First-principles data

Within SevenNet-l3i5 (machine-learned potential), HgO8Se2Zn in Pm, No. 6 is found to have a cell volume V (12 atoms) of 166.4 Å³.
Li3Cu2O4 (lithium copper oxide) in C2/m, No. 12 was studied in PBEsol, where its volume of the unit cell equals 174.2 Å³ and its number of formula units Z equals 2.
Within r²SCAN, ClLaO4Sb2 in P4/mmm, No. 123 is found to have a volume of the conventional unit cell of 133.2 Å³, a number of atoms in the cell of 8 and a volume per atom of 16.64 Å³.
Ru2AgCu3 in Amm2 was studied in r²SCAN, where its unit cell volume equals 160.7 Å³ and its number of atoms in the cell equals 12.
Cu2O3SSc2 in Cm, No. 8 was studied in SevenNet-0 (machine-learned potential), where its conventional cell volume equals 221.9 Å³, its number of formula units Z equals 2 and its volume per atom equals 13.87 Å³.
CaLaPdAg intermetallic in Pm, No. 6 was studied in PET-OMat-S (machine-learned potential), where its unit cell volume (4 atoms) equals 105.9 Å³.
Within r²SCAN, RhGaAl2 intermetallic in Cmcm, No. 63 is found to have a unit-cell volume (16 atoms) of 241.8 Å³.
Within r2SCAN+rVV10, ClNO3 in P2_1, No. 4 is found to have a unit-cell volume (10 atoms) of 158.8 Å³ and a volume per atom of 15.88 Å³.
Within PBE, zinc-blende InSb in F-43m is found to have a conventional cell volume of 288.6 Å³ and a number of atoms in the cell of 8.
Within HSE06, Cd3HgTe4 (cadmium mercury telluride) in R3m, No. 160 is found to have a unit cell volume (hexagonal axes) of 848.1 Å³ and a number of formula units Z of 3.
CsS2Sb in P2_1/c, No. 14 was studied in revPBE, where its unit cell volume equals 790.7 Å³ and its number of formula units Z equals 4.
Within r²SCAN, B2 PdAl in Pm-3m is found to have a conventional cell volume (2 atoms) of 28.42 Å³.